Calculations on Cu2O:Li ([Li] = 10^15.2 cm⁻³, growth temperature 650 °C, anion share 1) with HSE06 defect energies in mass-action equilibrium (remark: an upper limit) yield a log10 of the compensating charge density in e/cm³ of 12. Calculations on tetragonal BeAl2Po4 in No. 82 with r2SCAN+rVV10 yield a volume of 31 Å³ per atom. With r²SCAN, we obtain for TiNbC2 in R-3m (on the lattice of TiCrC2) a mean nearest-neighbour distance of 2.080 Å and an average nearest-neighbor distance at the 6-coordinate Nb site of 2.120 Å. Measurements on CdS (F-43m) find an electron mobility of 20 cm²/(V s) (sphalerite). Measurements on CdS (hexagonal, P63mc) find a hole mobility of 50 cm²/(V s) (300 K, highest reported). Calculations on zinc-blende cadmium monosulfide with PBEsol on HSE06 bands + SOC yield an electron mobility averaged over all directions at 300 K of 384.9 cm2/V·s and an isotropically averaged hole mobility (T = 300 K) of 29.43 cm2/V·s. Calculations on Ti2Ga in P63/mmc (-4.5% biaxial strain in the (0001) plane) with r²SCAN yield a ρph(300 K) in the ab plane of 62.08 μΩ·cm, a phonon-limited electrical resistivity ρc at 300 K of 38.88 μΩ·cm, an electron-phonon coupling constant λ of 0.479 and a 300 K electron mean free path of 2.818 nm. Calculations on trigonal Mg2Cd2Se3Te in No. 156 with r²SCAN yield a calculated direct band gap of 1.495 eV. Calculations on hexagonal Hg3SbS4Cl in No. 186 with r2SCAN+rVV10 yield a theoretical density of 6.53 g/cm^3 and an E_coh per atom of 2.44 eV per atom. With PBEsol, we obtain for rhombohedral Sc2InAlN4 in No. 166 a Voigt–Reuss–Hill shear modulus of 123.7 GPa, an E_VRH of 311.0 GPa, an elastic stiffness constant C11 of 407.6 GPa, an elastic stiffness constant C12 of 134.2 GPa and an elastic stiffness constant C13 of 102.9 GPa. Calculations on trigonal CaMn2P2 in No. 164 with r²SCAN yield a theoretical density of 3.61 g/cm^3, a decomposition energy (negative if stable) of -143 meV atom⁻¹ and an E_coh per atom of 4.05 eV per atom. With r2SCAN+U, with Eu²⁺ and U = 5 eV, we obtain for monoclinic Eu2As2O7 in No. 12 a r2SCAN+U energy of the lowest unoccupied 4f state of 13.5 eV and a position of the highest occupied 4f level (r2SCAN+U) of 3.0 eV. Calculations on NaAg3Te4 in Pnma with r2SCAN+rVV10 yield a volume of 27 Å³ per atom. With r²SCAN, we obtain for cubic Sr2Pd in No. 205 a net magnetic moment μ of 0.0 μB/atom. Calculations on rhombohedral TlPb2SbTe4 in No. 166 with r²SCAN yield a net magnetic moment μ of 0.0 μB/atom. Calculations on LaGa2 in P6/mmm (on the lattice of YGa2) with PBEsol yield a product of resistivity and electron mean free path in the ab plane of 12.19 10⁻¹⁶ Ω m² and a ρλ along the c-axis of 20.81 10⁻¹⁶ Ω m². With r²SCAN, we obtain for orthorhombic CaLu2H4O2 in No. 44 a volume of 12 Å³ per atom. Calculations on orthorhombic NdAgTe2 in No. 18 with r2SCAN, from the elastic constants yield a compressional wave speed in the polycrystal of 3.20 km s⁻¹, a transverse elastic wave velocity vt of the polycrystalline material of 1.69 km s⁻¹ and an elastic Debye temperature of 176 K. With GLLB-SC, we obtain for rhombohedral lunar caustic in No. 167 (with the lattice vectors of NaNO3) (remark: doubtful) an effective mass of electrons of 2.54 mₑ. Calculations on cubic Sc3AgN in No. 221 with r²SCAN (remark: without LO-TO splitting) yield a highest Γ-point phonon frequency of 424 cm^-1. With PET-MAD-S 1.6+D3(BJ) (machine-learned potential), we obtain for a sheet of HfZrS2Se2 in P2/m (2 layers) an energy of cleavage of 0.4 J m⁻². With a learned potential, at 300 K with vibrations, on a structure that the potential relaxed and DFT didn't, we obtain for Ni3TlAs in P-6m2 a volume at 300 K from a machine-learned potential including vibrational effects of 14.61 Å³ per atom. With PBE, we obtain for rhombohedral CaGe(BO3)2 in No. 148 a volume of 10 Å³ per atom. Calculations on tetragonal RuIr4PtBe4 in No. 123 with PBEsol yield a theoretical density of 16.10 g/cm^3 and a density of states at the Fermi energy of 0.41 per eV per atom. With HSE06, we obtain for monoclinic K5Ti3O6F5 in No. 4 a calculated VBM–CBM gap of 3.2 eV. With r²SCAN, we obtain for monoclinic CrMn2P12 in No. 15 a static εr of 30.